First-principles data

## Ir$_5$Au (space group No. 65)
SevenNet-l3i5 (machine-learned potential) results
heat of formation: 0.20 eV atom⁻¹

## LaRu (space group No. 62)
DFT-r2SCAN results
heat of formation: -0.17 eV atom⁻¹

## Fr$_2$RbGdCl$_6$ (space group No. 225)
r2SCAN+rVV10 results
heat of formation: -2.48 eV atom⁻¹

## GeGaPSe (space group No. 156)
BLYP+D3 results
heat of formation: -0.37 eV atom⁻¹

## CaCu$_2$O$_3$ (space group No. 59)
SevenNet-0 (machine-learned potential) results
heat of formation: -1.39 eV atom⁻¹

## LaRh$_2$GaSn (space group No. 129)
DFT-r2SCAN results
heat of formation: -0.83 eV atom⁻¹

## BaIr$_2$B$_2$ (space group No. 70)
r2SCAN+SOC results
heat of formation: -0.59 eV atom⁻¹

## Th$_2$Te$_3$O$_{11}$ (space group No. 14)
DFT-r2SCAN results
heat of formation: -2.24 eV atom⁻¹

## GeTe$_2$S$_8$O$_{18}$F$_6$ (space group No. 2)
HSE06+D3 results
heat of formation: -1.31 eV atom⁻¹

## BaNiCuGe2 (space group I-4m2)
DFT-r2SCAN results
heat of formation: -0.39 eV atom⁻¹

## K$_2$CoI$_4$ (space group No. 11)
r2SCAN+U+rVV10 results
heat of formation: -1.09 eV atom⁻¹

## sodium aluminum tetrafluoride (space group No. 63)
r2SCAN+rVV10 results
heat of formation: -3.66 eV atom⁻¹

## zinc-blende carborundum
r2SCAN+D3 results
heat of formation: -0.33 eV atom⁻¹
experiment: formation enthalpy -62.7 kJ/mol (3C, 298 K)

## CuPtRhS$_4$ (space group No. 74)
DFT-r2SCAN results
heat of formation: -0.55 eV atom⁻¹

## SrCa3Al4Ge4 (space group P-6m2)
DFT-r2SCAN results
heat of formation: -0.54 eV atom⁻¹

## NiZr$_3$S$_6$ (space group No. 148)
DFT-r2SCAN results
heat of formation: -1.57 eV atom⁻¹

## ScGaAlN$_3$ (space group No. 44)
DFT-r2SCAN results
heat of formation: -1.19 eV atom⁻¹

## TiGeO$_4$ (space group No. 65)
DFT-r2SCAN results
heat of formation: -2.60 eV atom⁻¹

## Ti2Os4ZnSi (space group R-3m)
DFT-r2SCAN results
heat of formation: -0.46 eV atom⁻¹

## VMn$_3$Ga$_2$C$_2$ (space group No. 156)
DFT (LDA) results
remark: doubtful: it includes the strain energy of another functional's geometry
heat of formation: -0.21 eV atom⁻¹

## Sc$_3$Zn$_7$Ga$_4$ (space group No. 12)
DFT-r2SCAN results
heat of formation: -0.41 eV atom⁻¹

## Nb$_2$Pt$_9$Ga (space group No. 123)
DFT-r2SCAN results
heat of formation: -0.60 eV atom⁻¹

## dizinc titanate (space group No. 95)
DFT-r2SCAN results
heat of formation: -2.36 eV atom⁻¹
experiment: formation enthalpy -1649.8 kJ/mol (tetragonal, 298 K)

## Ti$_8$CO$_3$ (space group No. 12)
DFT-r2SCAN results
heat of formation: -1.68 eV atom⁻¹

## La$_4$Si$_2$O$_7$S$_3$ (space group No. 141)
DFT-r2SCAN results
heat of formation: -3.22 eV atom⁻¹

## Au2HgGeS2Se2 (space group C2)
DFT-PBEsol results
heat of formation: -0.13 eV atom⁻¹

## Sc$_3$Ru$_2$Co (space group No. 123)
MACE-MPA-0 (machine-learned potential) results
heat of formation: -0.49 eV atom⁻¹

## Mn2Pd5Zn (space group Cmmm)
DFT-r2SCAN results
heat of formation: -0.50 eV atom⁻¹

## Cd$_3$HgS$_2$Se$_2$ (space group No. 160)
DFT-r2SCAN results
heat of formation: -0.64 eV atom⁻¹

## Magnéli phase tetratitanium heptaoxide
HSE06+D3 results
heat of formation: -3.15 eV atom⁻¹
experiment: formation enthalpy -3404.5 kJ/mol (single crystal, 298.15 K, 3rd law equilibria)

## Ti$_3$Cu$_3$SiGe$_2$ (space group No. 189)
r2SCAN+D3(BJ) results
heat of formation: -0.51 eV atom⁻¹

## CdZnGe2As4 (space group I-4)
DFT-HSE06 results
heat of formation: -0.20 eV atom⁻¹